First-principles data

r2SCAN with HSE06 band edges gives interstitial Ge in Ge3N4 (P31c) (in equilibrium with the phases into which the crystal would decompose) a formation energy E_f of the defect with charge -2 for a Fermi level at the top of the valence band of 11.26 eV.